[r²SCAN+rVV10] cubic ZrO₂(110)/YNiBi(110) interface: work per unit area to separate the interface into two free surfaces = 1.87 J m⁻², closest atomic contact across the interface = 2.05 Å, interfacial dipole = -1.39 eV
[r²SCAN+rVV10] ThOS(001)/ZnIn₂Se₄(100) interface: work per unit area to separate the interface into two free surfaces = 0.429 J m⁻², closest atomic contact across the interface = 2.61 Å, interfacial dipole = -0.315 eV
[r²SCAN+rVV10] Im-3m Na(110) on R-3m RbNdS2(10-14) (remark: this method failed a lab check: work of separation): work per unit area to separate the interface into two free surfaces = 0.315 J m⁻²
[r²SCAN+rVV10] Fe(100)/TiIr₃(100) interface: work per unit area to separate the interface into two free surfaces = 6.29 J m⁻², closest atomic contact across the interface = 2.57 Å, work function of Fe minus that of TiIr₃ = -1.09 eV
[r²SCAN+rVV10] P-31m Ta2N(10-10) on F-43m GaP(110) (remark: this method failed a lab check: work of separation): work per unit area to separate the interface into two free surfaces = 2.19 J m⁻²
[r²SCAN+rVV10] Pb(100)/TiSe(10-10) interface: work per unit area to separate the interface into two free surfaces = 0.858 J m⁻², closest atomic contact across the interface = 2.93 Å, work function of Pb minus that of TiSe = -0.242 eV
[r²SCAN+rVV10] LiZnP(110)/AlAs(110) interface: work per unit area to separate the interface into two free surfaces = 1.72 J m⁻², closest atomic contact across the interface = 2.39 Å, interfacial dipole = -0.886 eV
[r²SCAN+rVV10] Te(10-10)/cubic CdS(100) interface: work per unit area to separate the interface into two free surfaces = 0.39 J m⁻², closest atomic contact across the interface = 2.84 Å, interfacial dipole = -0.51 eV
[r²SCAN+rVV10] MoC(11-20)/AlF₃(10-11) interface (remark: this method failed a lab check: work of separation): work per unit area to separate the interface into two free surfaces = 0.942 J m⁻²
[r²SCAN+rVV10] AlGaN₂(100) [wurtzite (11-20)]/ferroelectric orthorhombic HfO₂(210) interface: work per unit area to separate the interface into two free surfaces = 2.07 J m⁻², closest atomic contact across the interface = 1.81 Å, interfacial dipole = 0.268 eV
[r²SCAN+rVV10] Fm-3m CoSi2(111) on I4/mmm Mn2Au(103): work per unit area to separate the interface into two free surfaces = 3.07 J m⁻², closest atomic contact across the interface = 2.38 Å, work function of CoSi₂ minus that of Mn₂Au = 0.763 eV
[r²SCAN+rVV10] Cu₃Sn(001)/CaZn₂As₂(10-11) interface (remark: this method failed a lab check: work of separation): work per unit area to separate the interface into two free surfaces = 0.72 J m⁻²
[r²SCAN+rVV10] P-6m2 TaN(10-11) on I4/mmm Th2N2Te(101) (remark: this method failed a lab check: work of separation): work per unit area to separate the interface into two free surfaces = 2.47 J m⁻²
[r²SCAN+rVV10] Sb(0001) on SrSnO3(001) (orthorhombic perovskite structure) (remark: this method failed a lab check: a work of adhesion's change between two substrates): reversible work per unit area to separate the interface into two free surfaces = 0.560 J m⁻², work of adhesion (lesser of the work of separation and twice the metal surface energy) = 0.565 J m⁻²
[r²SCAN+rVV10] I-42d CuAlS2(103) on I-42d CuBSe2(103): reversible work per unit area to separate the interface into two free surfaces = 1.80 J m⁻², minimum atom–atom separation across the interface = 1.94 Å, interfacial dipole = 0.52 eV
[r²SCAN+rVV10] Sc₃InN(110)/LaTaO₄(001) interface, coincidence cell 2 (remark: this method failed a lab check: work of separation): work per unit area to separate the interface into two free surfaces = 1.91 J m⁻²
[r²SCAN+rVV10] Mo(110) on PbF2(110) (fluorite structure) (remark: this method failed a lab check: a work of adhesion's change between two substrates): reversible work per unit area to separate the interface into two free surfaces = 1.02 J m⁻², work of adhesion (lesser of the work of separation and twice the metal surface energy) = 1.02 J m⁻², contact angle (CA) = 134 °
[r²SCAN+rVV10] Cr₃C(010)/Lu₂SiO₅(20-1) interface (remark: this method failed a lab check: work of separation): work per unit area to separate the interface into two free surfaces = 2.33 J m⁻²
[r²SCAN+rVV10] RuTe₂(100)/KBr(100) interface: work per unit area to separate the interface into two free surfaces = 0.28 J m⁻², closest atomic contact across the interface = 3.47 Å, interfacial dipole = 0.72 eV
[r²SCAN+rVV10] NaTmS₂(0001)/Sr₂PdO₃(001) interface: work per unit area to separate the interface into two free surfaces = 0.72 J m⁻², closest atomic contact across the interface = 2.13 Å, interfacial dipole = -0.79 eV
[r²SCAN+rVV10] Nb₃Si₂(100)/BaMg₂P₂(10-11) interface (remark: this method failed a lab check: work of separation): work per unit area to separate the interface into two free surfaces = 1.63 J m⁻²
[r²SCAN+rVV10] CdSiAs₂(110)/AgInS₂(110) interface, coincidence cell 3: reversible work per unit area to separate the interface into two free surfaces = 0.78 J m⁻², minimum atom–atom separation across the interface = 2.13 Å, interfacial dipole = -0.40 eV
[r²SCAN+rVV10] AlP(110)/CuAlS₂(110) interface, coincidence cell 3: reversible work per unit area to separate the interface into two free surfaces = 0.62 J m⁻², minimum atom–atom separation across the interface = 2.20 Å, interfacial dipole = -0.04 eV
[r²SCAN+rVV10] P42/mnm CrO2(110) on Fm-3m Al(110), fit 3: work per unit area to separate the interface into two free surfaces = 2.78 J m⁻², closest atomic contact across the interface = 1.72 Å, work function of CrO₂ minus that of Al = 1.86 eV
[r²SCAN+rVV10] P213 FeSi(110) on F-43m AlSb(110): work per unit area to separate the interface into two free surfaces = 2.35 J m⁻², closest atomic contact across the interface = 2.37 Å, interfacial dipole = 0.94 eV
[r²SCAN+rVV10] C2/m TaSb2(20-1) on P42/nmc HfO2(001) (remark: this method failed a lab check: work of separation): work per unit area to separate the interface into two free surfaces = 0.67 J m⁻²
[r²SCAN+rVV10] WO₃(001)/Cu₂HgGeS₄(001) interface: work per unit area to separate the interface into two free surfaces = 0.46 J m⁻², closest atomic contact across the interface = 2.01 Å, interfacial dipole = 0.87 eV
[r²SCAN+rVV10] Te(10-10)/NaMgF₃(001) interface: work per unit area to separate the interface into two free surfaces = 0.23 J m⁻², closest atomic contact across the interface = 2.87 Å, interfacial dipole = 0.06 eV
[r²SCAN+rVV10] Au(110)/TlBr(110) interface (remark: this method failed a lab check: work of separation): work per unit area to separate the interface into two free surfaces = 0.862 J m⁻²
[r²SCAN+rVV10] PtS(101)/CdCl₂(0001) interface: work per unit area to separate the interface into two free surfaces = 0.236 J m⁻², closest atomic contact across the interface = 3.39 Å, interfacial dipole = 0.115 eV
[r²SCAN+rVV10] tetragonal HfO₂(100)/Ca₂Nb₂O₇(110) interface, coincidence cell 2: work per unit area to separate the interface into two free surfaces = 1.90 J m⁻², closest atomic contact across the interface = 1.94 Å, interfacial dipole = -0.795 eV
[r²SCAN+rVV10] PtTe(0001)/NdNbO₄(110) interface, coincidence cell 2 (remark: this method failed a lab check: work of separation): work per unit area to separate the interface into two free surfaces = 0.471 J m⁻²